According to DFT (r2SCAN), WSc2O6 (space group P42/mnm, #136) (T/K = 600) has a lattice contribution to the thermal conductivity parallel to a of 5.0 W m-1 K-1, a phonon thermal conductivity along b of 5.0 W m-1 K-1 and a κ_lat (c axis) of 4.7 W m-1 K-1.